Lu2Sc2Si3 (P-6m2) | MACE-MPA-0 (machine-learned potential) | conventional cell volume (Z = 1) 176.2 Å³
rhombohedral NbFe2BaO6 (R3) | DFT-PBEsol | conventional cell volume (hexagonal axes, Z = 3) 361.7 Å³ | volume per atom 12.06 Å³